Simulation summary

## SnLi2GeF6 [No. 160]
r²SCAN results
volume: 13.5 Å³ per atom

## Rb5S2Cl [No. 62]
r2SCAN+rVV10 results
volume: 34.2 Å³ per atom